{"compound": "MgSiAsP", "space_group": "Cc", "system": "missing magnesium atom (v_Mg)", "method": "r2SCAN with HSE06 band edges", "remark": "further charges may be stable", "E(-/2-) - E_VBM [eV]": 0.99, "E_CBM - E(-/2-) [eV]": 0.87}
{"compound": "ordered Cd0.8Zn0.2S", "space_group": "R3m", "system": "hydrogen at an interstitial site (H_i)", "method": "HSE06", "E(+/-) - E_VBM [eV]": 1.95, "E_CBM - E(+/-) [eV]": 0.24}
{"compound": "La4N2Se3", "space_group": "C2/c", "system": "nitrogen interstitial (N_i)", "method": "DD-RSH-CAM", "remark": "further charges may be stable", "E(-/3-) - E_VBM [eV]": 2.51, "E_CBM - E(-/3-) [eV]": 0.09}
{"compound": "CsCdBr3", "space_group": "P63/mmc", "system": "missing cadmium atom (v_Cd)", "method": "r2SCAN+rVV10 with HSE06 band edges", "remark": "further charges may be stable", "E(2+/-) - E_VBM [eV]": 0.44, "E_CBM - E(2+/-) [eV]": 3.68, "E(-/2-) - E_VBM [eV]": 1.87, "E_CBM - E(-/2-) [eV]": 2.25}
{"compound": "Ca3SiO", "space_group": "Imma", "system": "antisite oxygen on the silicon sublattice (O_Si)", "method": "HSE06", "remark": "further charges may be stable", "E(+/0) - E_VBM [eV]": 0.31, "donor ionization energy (+/0) [eV]": 0.28}
{"compound": "SrCa2Te3", "space_group": "Immm", "system": "iodine atom occupying a tellurium lattice site (I_Te), 4j site at (0.5, 0, 0.17)", "method": "HSE06", "remark": "further charges may be stable", "E(+/0) - E_VBM [eV]": 2.29, "donor ionization energy (+/0) [eV]": 0.04}
{"compound": "HfSiO4", "space_group": "I41/amd", "system": "lanthanum–yttrium complex (La_Hf–Y_Hf)", "method": "r2SCAN", "acceptor ionization energy (0/-) [eV]": 0.10, "E(-/2-) - E_VBM [eV]": 0.49}
{"compound": "P4ON6", "space_group": "Pnnm", "system": "carbon atom occupying an oxygen lattice site (C_O)", "method": "HSE06", "E(+/0) - E_VBM [eV]": 0.48, "donor ionization energy (+/0) [eV]": 5.54, "acceptor ionization energy (0/-) [eV]": 2.78, "E_CBM - E(0/-) [eV]": 3.24, "E(-/2-) - E_VBM [eV]": 4.04, "E_CBM - E(-/2-) [eV]": 1.98}
{"compound": "B2AsP", "space_group": "P-4m2", "system": "silicon atom occupying a boron lattice site (Si_B)", "method": "HSE06", "remark": "further charges may be stable", "E(+/0) - E_VBM [eV]": 1.73, "donor ionization energy (+/0) [eV]": 0.08}
{"compound": "SrMgP3O2N5", "space_group": "P21/c", "system": "fluorine atom occupying an oxygen lattice site (F_O), 4e site (0.28, 0.55, 0.45)", "method": "HSE06", "E(+/-) - E_VBM [eV]": 2.91, "E_CBM - E(+/-) [eV]": 2.70}
{"compound": "TiF4", "space_group": "Pnma", "system": "tantalum atom occupying a titanium lattice site (Ta_Ti), 4c (0.07, 0.25, 0.14)", "method": "HSE06", "remark": "further charges may be stable", "E(+/0) - E_VBM [eV]": 5.73, "donor ionization energy (+/0) [eV]": 0.73}
{"compound": "ordered ZnSe0.25S0.75", "space_group": "P-43m", "system": "sulfur interstitial (S_i)", "method": "r2SCAN with HSE06 band edges", "E(+/0) - E_VBM [eV]": 0.50, "donor ionization energy (+/0) [eV]": 2.53, "E(0/2-) - E_VBM [eV]": 2.78, "E_CBM - E(0/2-) [eV]": 0.25}
{"compound": "CuBeGaSe3", "space_group": "Cm", "system": "fluorine atom occupying a selenium lattice site (F_Se), on the 2a site, fractional coordinates 0.49, 0, 0.73", "method": "HSE06", "remark": "further charges may be stable", "E(+/-) - E_VBM [eV]": 0.82, "E_CBM - E(+/-) [eV]": 0.97}
{"compound": "Sr4As2O", "space_group": "I4/mmm", "system": "hydrogen at an interstitial site (H_i)", "method": "DD-RSH-CAM", "E(+/-) - E_VBM [eV]": 1.12, "E_CBM - E(+/-) [eV]": 0.95}
{"compound": "Cu2O", "space_group": "Pn-3m", "system": "Cl on O's site next to Cl on O's site", "method": "HSE06", "E(-/2-) - E_VBM [eV]": 1.83, "E_CBM - E(-/2-) [eV]": 0.20}
{"compound": "Ba3Sr4O7", "space_group": "Immm", "system": "potassium atom occupying a barium lattice site (K_Ba), Wyckoff position 4i (0, 0, 0.15)", "method": "DD-RSH-CAM", "remark": "further charges may be stable", "E(+/0) - E_VBM [eV]": 1.12, "donor ionization energy (+/0) [eV]": 4.19, "acceptor ionization energy (0/-) [eV]": 1.44, "E_CBM - E(0/-) [eV]": 3.87}